First-principles data

## ErPtZn (space group Pnma), (1 0 0) surface, Er-terminated, with Zn beneath
r2SCAN meta-GGA results
workfunction: 3.04 eV

## ordered InP0.4As0.6 (space group I-4m2), on the lattice of In5P2Sb3
MACE-MPA-0 (machine-learned potential) results
lowest zone-center optical phonon frequency (negative if imaginary): 45.46 cm-1

## Mn8Ru (space group I4/mmm)
r2SCAN meta-GGA results
saturation magnetization: 0.009 T
P(EF): 64 %

## Ba2MgS3 (space group Pnma)
r2SCAN+rVV10 results
hull distance: 0.0 meV atom⁻¹
cohesive energy per atom: 4.78 eV/atom
volumetric mass density: 3.99 g/cm3

## TiCo3Pt5 (space group Imm2)
r2SCAN meta-GGA results
cell volume per atom: 14.0 Å^3/atom

## RbTlSc2Se4 (space group P-6m2)
DFT (PBEsol) results
bulk modulus K: 46 GPa

## CdMoF6 (space group R-3), on the lattice of ZnMoF6
SevenNet-0 (machine-learned potential) results
lowest zone-center optical phonon frequency (negative if imaginary): -192.0 cm-1

## CsCN5 (space group P21/c), (10-2) surface, ending in half a plane of N over N, from the bulk band edges
r2SCAN meta-GGA results
E_vac − E_CBM: 3.05 eV

## Tc2P3 (space group C2/m), neutral missing Tc atom (v_Tc) (6-fold site), 30-atom cell, P-rich
DFT (PBEsol) results
formation energy: 1.52 eV

## ScInTe3 (space group Cmc21), In antisite on the Sc site (In_Sc), in the growth that favours it most
r2SCAN+rVV10 with HSE06 band edges results
defect formation energy with EF halfway between the VBM and CBM: 0.13 eV

## AcS2 (space group P21/c)
r2SCAN+SOC results
spin-orbit-induced spin splitting in the valence band: 0.00 meV
valence-band spin-splitting strength αv: 0.00 eV Å
conduction-band spin splitting: 0.00 meV
spin-splitting coefficient α for conduction electrons: 0.00 eV Å

## Ni2CuGa (space group Pmmn)
r2SCAN meta-GGA results
spectral reflectance R(λ) at 450 nm: 48 %
spectral reflectance R(λ) at 550 nm: 54 %
spectral reflectance R(λ) at 633 nm: 59 %
spectral reflectance R(λ) at 650 nm: 59 %